With r2SCAN+rVV10, we obtain for LiCeI$_4$ (P2/m) a V/N of 38.7 Å³/atom.

With r2SCAN with HSE06 band edges, we obtain for a Zr dopant on an Y site ($\mathrm{Zr_{Y}}$) in Y$_2$S$_3$ (Pnma) (4c site at fractional coordinates (0.01, 0.25, 0.19), growth optimized for forming this defect) an E$_{form}$ (E$_F$ at midgap) of -0.55 eV.

With DFT-HSE06, we obtain for MnNbO4 (P2/c) a computed E$_{gap}$ of 2.05 eV.

Calculations on Ca$_{12}$Be$_{17}$O$_{29}$ (F-43m) with DFT-r2SCAN yield an average vibrational frequency of the calcium atoms of 236 cm-1, an average vibrational frequency of the beryllium atoms of 683 cm-1 and an average vibrational frequency of the oxygen atoms of 464 cm-1.

With DFT-r2SCAN, we obtain for Bi$_3$W$_2$SbO$_{12}$ (P1) an energy above the hull (EAH) of 8 meV per atom, an atomisation energy per atom of 5.13 eV per atom, a ρ$_{calc}$ of 8.69 g/cm3 and a ΔH$_f$ (incl. SOC) of -1.745 eV per atom.

Calculations on C11H10CrO3 (P21/m) with r2SCAN+rVV10 yield a m$_h$* (∥ c) of 7.1 m_e, a m$_h$* along b of 10 m_e and an effective mass of holes normal to the (100) plane of 40 m_e.

Calculations on GaCrTeO$_6$ (P4$_2$nm) with r2SCAN+U yield a Bader partial charge averaged over Ga sites of 2.07 e, a Bader partial charge averaged over Cr sites of 1.94 e, a Bader partial charge averaged over Te sites of 3.47 e and a Bader partial charge averaged over O sites of -1.25 e.

Calculations on Al$_3$In$_3$P$_4$As$_2$ (P3m1) with DFT-r2SCAN (remark: without LO-TO splitting) yield a top zone-centre optical mode of 451 cm-1.